RbPb2Br5 (I4/mcm) by r2SCAN+rVV10 → Rb RMS displacement per axis at 298 K 0.163 Å, Pb RMS displacement per axis at 298 K 0.155 Å, Br RMS displacement per axis at 298 K 0.146 Å
SrCa5O6 (C2/m, no. 12) by HSE12+SOC → calculated smallest direct gap 5.978 eV, orientationally averaged effective hole mass (harmonic average) 0.893 m₀
TmPdBi (F-43m) by DFT (r2SCAN) → ΔEf -1.04 eV/atom
Ba3Mo2O2(PO4)4 (P-1, no. 2) by r2SCAN+U → electron effective mass for density of states calculations 7.4 m₀, CB effective density of states at 300 K 5.1e+20 per cm³, spacing of the two lowest conduction bands in the spin channel of the CBM 0.01 eV, opposite-spin CB edge relative to the overall CB minimum 0.60 eV, hole effective mass mp* 14 m₀, hole density-of-states effective mass 5.5 m₀
Sr3MgY3S8 (R-3m, no. 166), point defect V(Y)⁰, 30 atoms per supercell, pure elements as reference by DFT (PBEsol) → defect formation energy 5.76 eV
Ag2HgF5 (C2/c, no. 15) by DFT (r2SCAN) → modulus of rigidity (G) 12 GPa, modulus of elasticity in tension 33 GPa
rhombohedral Ca3SiO5 (R3m, no. 160), p-type carriers by HSE06+SOC → S (600 K, doping 1e+18 cm⁻³) 735 uV/K, S (600 K, doping 1e+19 cm⁻³) 536 uV/K, S (600 K, doping 1e+20 cm⁻³) 337 uV/K, S (600 K, doping 1e+21 cm⁻³) 131 uV/K
AgScCr2O8 (I-4m2, no. 119) by DFT (r2SCAN) (remark: without LO-TO splitting) → ω_max(Γ) 911 cm-1
Ba3SeS2 (Immm) by r2SCAN+rVV10 → specific isochoric heat capacity cv at T = 298 K 0.261 J g⁻¹ K⁻¹
ZnMn3O7·3H2O (R-3) by r2SCAN+U+rVV10 → Curie temperature 20 K, magnetic ordering temperature in the mean-field approximation 89 K, Curie–Weiss temperature 89 K, width of the magnon spectrum 26 meV
CaAg2Te2 (P-3m1, no. 164) by AMSET without the carriers' screening of phonons (r2SCAN's bands fitted to HSE06's, with spin-orbit coupling) → fraction of hole scattering due to polar phonons in the pure crystal at 600 K 99 %, best-to-worst-axis S²σ ratio at 600 K from AMSET, at the hole concentration that maximises the best-axis S²σ 1.5, peak thermoelectric power factor (PF) for holes along the most favorable axis calculated with AMSET at 600 K 12.8 μW/(cm K²), p-type conductivity at p = 10¹⁹ cm⁻³ and 600 K (AMSET) 24 S/cm, AMSET carrier mobility at a p-type doping level of 10¹⁹ cm⁻³ and T = 600 K 15 cm² V⁻¹ s⁻¹
YCoGa5 (P4/mmm) by DFT (r2SCAN) → ΔEf -0.46 eV/atom